PBEsol+DMFT predicts that CdHgMn2Te4 (P3m1, trigonal) (remark: not the ground state) has a calculated energy gap of 0.72 eV.
r2SCAN gives CaCrFeP2 (I-4m2, tetragonal) a worst-axis resistivity scaling figure of merit ρ_0 × λ of 238 ×10⁻¹⁶ Ω m².
Experiment gives FeS6Ta3 (P6322) a band gap of 0 eV (metallic, no gap). HSE06 predicts that FeS6Ta3 (P6322, hexagonal) has a calculated energy gap of 0.00 eV.
LDA gives TiGeO4 (I-4m2) a formation energy of -2.66 eV atom⁻¹.
r2SCAN predicts that the neutral Zr vacancy (VZr) in A15 AuZr3 (Pm-3n, cubic) (Zr-rich conditions) has a formation energy of 2.26 eV.
r2SCAN predicts that Al2O8Si2Yb (P-3c1, trigonal) has a volume-specific absorption cross-section σ_abs/V of a small sphere in H₂O (400–700 nm) of 2.2 μm²/μm³ and a volume-specific absorption cross-section σ_abs/V of a small sphere in H₂O (700–1350 nm) of 0.15 μm²/μm³.
HSE06 gives neutral Fe in an interstitial position (Fe_i) in O2Si (P1, triclinic) (48-site supercell, μ_O at the O-rich limit) a formation energy of 3.69 eV.
HSE06 gives Cl9RbW3 (P-3, trigonal) a largest sphere-integrated W moment magnitude of 1.06 μ_B.